{"compound": "ScBC", "space_group": "Cmcm", "method": "rev-vdW-DF2", "unit cell volume (12 atoms) [Å³]": 127.7}
{"compound": "WTaSeTe₃", "space_group": "P3m1", "method": "vdW-DF2", "unit cell volume [Å³]": 176.1, "number of formula units Z": 1}
{"compound": "BiMnSiO₅", "space_group": "C2/c", "method": "HSE06", "volume of the unit cell (32 atoms) [Å³]": 383.0, "volume per atom [Å³]": 11.97}
{"compound": "antifluorite diberyllium boride", "space_group": "Fm-3m", "method": "SCAN", "unit cell volume (12 atoms) [Å³]": 95.16, "volume per atom [Å³]": 7.930}
{"compound": "TiNb₃", "space_group": "Fm-3m", "method": "r2SCAN", "cell volume [Å³]": 285.4, "number of formula units Z": 4}
{"compound": "CaGa₃Si", "space_group": "I4mm", "method": "r2SCAN", "volume of the unit cell [Å³]": 197.0, "number of formula units Z": 2, "volume per atom [Å³]": 19.70}
{"compound": "Ir₄Cu", "space_group": "R-3m", "method": "r2SCAN", "volume of the unit cell (hexagonal axes) [Å³]": 206.5, "number of atoms in the cell": 15, "volume per atom [Å³]": 13.77}
{"compound": "Ti₂W₁₀Al₃Cu", "space_group": "Fmm2", "method": "EAM (force field)", "cell volume V (Z = 4) [Å³]": 1068}
{"compound": "MoMn₂P₁₂", "space_group": "C2/c", "method": "HSE06", "unit cell volume [Å³]": 850.8, "number of atoms in the cell": 60}
{"compound": "Nb₃VMo₈", "space_group": "Immm", "method": "r2SCAN", "unit-cell volume (Z = 2) [Å³]": 383.3}
{"compound": "ZrN", "space_group": "P63/mmc", "method": "PET-OMAD-S (machine-learned potential)", "cell volume V [Å³]": 46.93, "number of formula units Z": 2}
{"compound": "Ba₂Fe₂Rh₂SbAs₃", "space_group": "C2", "method": "LDA", "volume of the unit cell (20 atoms) [Å³]": 407.4}